Simulation summary

Cs2KNp2O7 (No. 2) was studied in r2SCAN+U, where its EFG V_zz (K) equals -0.42 ×10²¹ V/m², its asymmetry parameter of the electric field gradient at K equals 0.07, its magnitude of e²qQ/h at the K site equals 0.617 MHz and its highest zero-field quadrupole resonance frequency of the K nuclei equals 0.309 MHz.
Within r²SCAN, Sc2ZnSn2 (No. 127) is found to have an EFG V_zz (Sc) of 1.96 ×10²¹ V/m², an asymmetry parameter of the electric field gradient at Sc of 0.79, a magnitude of e²qQ/h at the Sc site of 10.4 MHz, a highest zero-field quadrupole resonance frequency of the Sc nuclei of 2.09 MHz, an EFG V_zz (Zn) of -0.15 ×10²¹ V/m² and an asymmetry parameter of the electric field gradient at Zn of 0.00.
Within r2SCAN+rVV10, TlHfS2Cl (No. 11) is found to have an EFG V_zz (Cl) of 7.05 ×10²¹ V/m², an asymmetry parameter of the electric field gradient at Cl of 0.16, a magnitude of e²qQ/h at the Cl site of 13.9 MHz and a highest zero-field quadrupole resonance frequency of the Cl nuclei of 7.00 MHz.
Ba2Sc2O5 (No. 55) was studied in r²SCAN, where its EFG V_zz (Ba) equals -6.53 ×10²¹ V/m², its asymmetry parameter of the electric field gradient at Ba equals 0.74, its magnitude of e²qQ/h at the Ba site equals 37.2 MHz, its highest zero-field quadrupole resonance frequency of the Ba nuclei equals 20.2 MHz, its EFG V_zz (Sc) equals 4.76 ×10²¹ V/m² and its asymmetry parameter of the electric field gradient at Sc equals 0.10.
LaPt9In2 (No. 166) was studied in r²SCAN, where its EFG V_zz (La) equals 12.6 ×10²¹ V/m², its asymmetry parameter of the electric field gradient at La equals 0.00, its magnitude of e²qQ/h at the La site equals 62.8 MHz, its highest zero-field quadrupole resonance frequency of the La nuclei equals 13.5 MHz, its EFG V_zz (In) equals -2.25 ×10²¹ V/m² and its asymmetry parameter of the electric field gradient at In equals 0.00.
BaAuZn (Immm) was studied in r²SCAN, where its EFG V_zz (Ba) equals -4.79 ×10²¹ V/m², its asymmetry parameter of the electric field gradient at Ba equals 0.53, its magnitude of e²qQ/h at the Ba site equals 27.3 MHz, its highest zero-field quadrupole resonance frequency of the Ba nuclei equals 14.3 MHz, its EFG V_zz (Zn) equals 8.20 ×10²¹ V/m² and its asymmetry parameter of the electric field gradient at Zn equals 0.32.
Within r2SCAN+rVV10, C16H28N2NiO10S4 (No. 2) is found to have an EFG V_zz (N) of -2.46 ×10²¹ V/m², an asymmetry parameter of the electric field gradient at N of 0.97, a magnitude of e²qQ/h at the N site of 1.22 MHz, a highest zero-field quadrupole resonance frequency of the N nuclei of 1.21 MHz, an EFG V_zz (Ni) of -13.3 ×10²¹ V/m² and an asymmetry parameter of the electric field gradient at Ni of 0.09.
Ca2ZrF8 (No. 121) was studied in r²SCAN, where its EFG V_zz (Ca) equals 2.24 ×10²¹ V/m², its asymmetry parameter of the electric field gradient at Ca equals 0.29, its magnitude of e²qQ/h at the Ca site equals 2.21 MHz, its highest zero-field quadrupole resonance frequency of the Ca nuclei equals 0.469 MHz, its EFG V_zz (Zr) equals 8.88 ×10²¹ V/m² and its asymmetry parameter of the electric field gradient at Zr equals 0.00.
Y3Fe2Ge3 (No. 63) was studied in r²SCAN, where its EFG V_zz (Fe) equals 1.64 ×10²¹ V/m² and its asymmetry parameter of the electric field gradient at Fe equals 0.58.
Within r²SCAN, La2InSbO7 (No. 74) is found to have an EFG V_zz (In) of -8.95 ×10²¹ V/m², an asymmetry parameter of the electric field gradient at In of 0.83, a magnitude of e²qQ/h at the In site of 167 MHz, a highest zero-field quadrupole resonance frequency of the In nuclei of 26.2 MHz, an EFG V_zz (Sb) of 12.1 ×10²¹ V/m² and an asymmetry parameter of the electric field gradient at Sb of 0.28.
Mg2RhGa3 (P63/mmc) was studied in r²SCAN, where its EFG V_zz (Ga) equals -6.83 ×10²¹ V/m², its asymmetry parameter of the electric field gradient at Ga equals 0.61, its magnitude of e²qQ/h at the Ga site equals 28.3 MHz and its highest zero-field quadrupole resonance frequency of the Ga nuclei equals 15.0 MHz.
Within r²SCAN, V2AuGa (No. 129) is found to have an EFG V_zz (Ga) of -1.68 ×10²¹ V/m², an asymmetry parameter of the electric field gradient at Ga of 0.00, a magnitude of e²qQ/h at the Ga site of 6.95 MHz and a highest zero-field quadrupole resonance frequency of the Ga nuclei of 3.48 MHz.
CaRh4P2 (No. 136) was studied in r²SCAN, where its EFG V_zz (P) equals 1.36 ×10²¹ V/m² and its asymmetry parameter of the electric field gradient at P equals 0.65.
Ba8AgAu5 (No. 82) was studied in r²SCAN, where its EFG V_zz (Ag) equals -6.57 ×10²¹ V/m² and its asymmetry parameter of the electric field gradient at Ag equals 0.00.
Sr3Mg2 (No. 127) was studied in r²SCAN, where its EFG V_zz (Mg) equals -0.43 ×10²¹ V/m², its asymmetry parameter of the electric field gradient at Mg equals 0.40, its magnitude of e²qQ/h at the Mg site equals 2.05 MHz and its highest zero-field quadrupole resonance frequency of the Mg nuclei equals 0.598 MHz.
Y3Mg3AuZn2 (No. 189) was studied in r²SCAN, where its EFG V_zz (Zn) equals 1.01 ×10²¹ V/m², its asymmetry parameter of the electric field gradient at Zn equals 0.00, its magnitude of e²qQ/h at the Zn site equals 2.97 MHz and its highest zero-field quadrupole resonance frequency of the Zn nuclei equals 0.890 MHz.